With r²SCAN+rVV10, we obtain for C<sub>12</sub>H<sub>14</sub>Cl<sub>2</sub> (P2<sub>1</sub>/c, monoclinic) an energy separation between the two highest valence bands of 0.00 eV.

With r²SCAN shifted to the HSE06 gap with spin–orbit coupling, we obtain for YBiCu2O2Se2 (P4mm) a n(0) of 3.10, an ε<sub>∞</sub> of 9.62, a refractive index at a wavelength of 589 nm of 3.64, a Δn(λ → ∞) of 0.099, a birefringence (λ = 589 nm) of 0.096 and a direct absorption edge (α = 1 μm⁻¹) of 1.19 eV.

With DFT-r2SCAN, we obtain for Fe<sub>2</sub>VTe<sub>4</sub> (C2/m, monoclinic) a V<sub>zz</sub>(Fe) of -4.70 ×10²¹ V/m², a quadrupole asymmetry parameter for iron of 0.84, a V<sub>zz</sub>(V) of 1.45 ×10²¹ V/m², a quadrupole asymmetry parameter for vanadium of 0.74, a magnitude of the V quadrupole coupling constant of 1.82 MHz and a highest ν<sub>NQR</sub>(V) of 0.367 MHz.

With DFT-r2SCAN, we obtain for ZnHfO3 (R3c) a formation enthalpy of -2.87 eV/atom.

Calculations on Ag<sub>2</sub>Br<sub>4</sub>Cl (C2/m, monoclinic) with r²SCAN+rVV10 yield a λ at the reflectance dip of 420 nm and a reflectivity at the dip wavelength of 11 %.

With r²SCAN+rVV10, we obtain for Zn<sub>2</sub>GaCr<sub>3</sub>Te<sub>8</sub> (R-3m, rhombohedral) a Cr spin moment magnitude (with SOC) of 3.12 μ_B.

Calculations on MgCu2-type SrAl2 (Fd-3m) with DFT-r2SCAN yield a bare intraband plasma frequency ħω_p of 5.35 eV, a lowest plasmon energy ħω_pl of 12.53 eV, a plasmonic figure of merit −ε′/ε″ at 633 nm of 0.49, a total solar absorptance of an opaque surface of 35 %, a fraction of daylight transmitted by a 10-nm-thick film of 30 % and a ⟨ε<sub>2</sub>^inter⟩ (800–2500 nm) of 34.

With r²SCAN+U, we obtain for Rb<sub>2</sub>Cu<sub>3</sub>NiF<sub>12</sub> (C2, monoclinic) an E<sub>hull</sub> of 0.0 meV/atom and a density ρ of 4.16 g/cm^3.

Calculations on P<sub>4</sub>O<sub>7</sub>S (P-1, triclinic) with r²SCAN+rVV10 yield a CBM effective mass of 1.80 mₑ.

With r²SCAN with HSE06 band edges, we obtain for Al<sub>Hf</sub> in Hf<sub>3</sub>O<sub>3</sub>N<sub>2</sub> (Cm, monoclinic) (at (0, 0, 0), Wyckoff 2a) (remark: further charges may be stable) a full width at half maximum of the emission band at room temperature for electron capture at charge 0 of 0.60 eV.

Measurements on AgCl (Fm-3m) find a formation enthalpy of -127.01 kJ/mol (298.15 K). With r²SCAN+D3, we obtain for B1 AgCl a formation enthalpy of -0.66 eV/atom.

With DFT-r2SCAN, we obtain for FePd<sub>2</sub>Au (I4/mmm, tetragonal) a K<sub>0</sub> of 177 GPa.

With r²SCAN+rVV10, we obtain for Cs<sub>3</sub>WS<sub>4</sub> (Pnma, orthorhombic) a 5p orbital population per Cs atom (occupied states) of 6.0, a normalized first moment of the occupied Cs 5p projected density of states about the VBM of -9.71 eV, a 5d orbital population per W atom (occupied states) of 4.7, a 3p orbital population per S atom (occupied states) of 4.8 and a normalized first moment of the occupied S 3p projected density of states about the VBM of -3.74 eV.

Calculations on AuGa<sub>5</sub> (P-62m, hexagonal) with DFT-HSE06 (remark: doubtful: it relaxed to a cell whose proportions differ from the given one's by over 8%; without LO-TO splitting) yield a highest Γ-point phonon frequency of 151 cm⁻¹.

With DFT-r2SCAN, we obtain for CaPtSi (P2<sub>1</sub>/c, monoclinic) a Drude plasma frequency of 2.68 eV, a √⟨v_F²⟩ of 5.15 ×10⁵ m/s, a ρλ of 36.9 ×10⁻¹⁶ Ω m², a lowest plasma frequency ω<sub>p</sub> of 2.02 eV, a ħω_p (max) of 3.04 eV and a resistivity scaling figure of merit ρλ for the best axis of 30.4 ×10⁻¹⁶ Ω m².

With DFT-r2SCAN, we obtain for Y<sub>4</sub>Ge<sub>5</sub>Si<sub>2</sub> (P2/m, monoclinic) a second-order elastic constant C<sub>11</sub> of 137 GPa, a second-order elastic constant C<sub>12</sub> of 48.8 GPa, a second-order elastic constant C<sub>13</sub> of 62.2 GPa, a second-order elastic constant C<sub>22</sub> of 152 GPa, a second-order elastic constant C<sub>23</sub> of 55.1 GPa and a second-order elastic constant C<sub>33</sub> of 130 GPa.